Calculated properties

[r²SCAN] Co4SnSe8 (F-43m): unit-cell volume = 1087 Å³, number of atoms in the cell = 52
[PET-MAD-S 1.6 (machine-learned potential)] K2InBiI6 (R3): cell volume V (hexagonal axes) = 1403 Å³, number of formula units Z = 3, volume per atom = 46.77 Å³